| Crystal | Space group | Functional | Product of resistivity and electron mean free path along the least favourable axis [×10⁻¹⁶ Ω m²] |
|---|---|---|---|
| LaNi2Bi2 | P4/nmm, tetragonal | r²SCAN | 32.1 |
| Y5Pd4Zn | P4/mmm, tetragonal | r²SCAN | 14.6 |
| Mg7InSn2 | I4/mmm, tetragonal | r²SCAN | 67.5 |
| Ta2Nb5Co6 | R-3m, rhombohedral | r²SCAN | 23.4 |